Compound  Symmetry  System  Theory  Remark  Total magnetization of the cell [Bohr magnetons]  Maximum atom-resolved spin moment [Bohr magnetons]
SnRb2Sb2  Ibam  neutral point defect Va(Rb), cell size N_atoms = 30  AM05  doubtful  0.431  0.081
Al6P3AsSb2  P3m1  point defect Si(Al) (site 4 of 6), 1 out of 18  PBEsol  doubtful  0.331  0.009